ZnCd3Se2Te2 (space group R3m)
functional: r²SCAN
unit cell volume (hexagonal axes): 728.3 Å³
number of formula units Z: 3